Calculated properties

With MACE-MPA-0 (machine-learned potential), we obtain for tetragonal Li4O4Pt in #87 a unit cell volume of 195.8 Å³ and a number of atoms in the cell of 18.
With GFN1-xTB (tight binding), we obtain for c-elemental silicon a cell volume V of 175.9 Å³ and a number of atoms in the cell of 8.
With DFT-PBEsol, we obtain for monoclinic CdCu2GeS3Se in #8 a volume of the conventional unit cell of 321.8 Å³ and a number of atoms in the cell of 16.
With DFT-r2SCAN, we obtain for rutile-type manganous fluoride a cell volume V (6 atoms) of 78.00 Å³.